Simulation summary

[isotropic Eliashberg theory in PBEsol] Lu2Au3Hg (P4mm, No. 99): isotropic Migdal–Eliashberg critical temperature = 0.0 K
[HSE06@PBE] ordered Ta0.25Nb0.75N (Pmm2, No. 25), +1.5% uniaxial strain along [010]: calculated bandgap = 1.0 eV
[r²SCAN+U] Na3CuFe2O6 (C2/m, No. 12): atomic volume = 11 Å³ per atom
[r²SCAN+U] CsCrF3 (C2/c, No. 15): crystallographic density Dx = 4.10 g/cm³, energy relative to competing phases = 89 meV atom⁻¹
[Quantum ESPRESSO (PBE, equivalent core)] Cl–Si–CH2–Si–Cl dimers: right-atom Si 2p core level shift = 0.71 eV
[rev-vdW-DF2] AcBiOS2 (C2/m): crystallographic density Dx = 7.10 g/cm³, energy relative to competing phases = -7 meV atom⁻¹
[HSE06] ThAlCN (P63mc, No. 186): calculated bandgap = 2.3 eV
[r2SCAN] NiZrS2 (Pnma, No. 62): formation energy per atom = -1.4 eV atom⁻¹
[PBE] Fe3Sn (Fm-3m, No. 225): crystallographic density Dx = 8.74 g/cm³, energy relative to competing phases = 92 meV atom⁻¹, cohesive energy (E_coh) = 4.38 eV atom⁻¹, electronic DOS g(EF) = 0.85 per eV per atom
[r2SCAN] Ag2PdCl5 (P-1, No. 2): crystallographic density Dx = 4.53 g/cm³, energy relative to competing phases = 8 meV atom⁻¹, cohesive energy (E_coh) = 2.67 eV atom⁻¹
[HSE06] Tl2GeSe2 (R-3m, No. 166): calculated bandgap = 0.0 eV
[optB88-vdW] bcc sodium: elastic modulus C44 = 7.03 GPa, ν (Hill average) = 0.308 [experimental value: C44 = 4.2 GPa (bcc), Poisson's ratio = 0.32 (polycrystal)]